Calculated properties

According to optB86b-vdW, fayalite (iron orthosilicate) has a Fe spin moment of 3.36 μ_B. In experiments on Fe2SiO4 (Pnma), the ordered moment is 3.83 μB (fayalite, for Fe, 35 K, M2 site, neutron diffraction).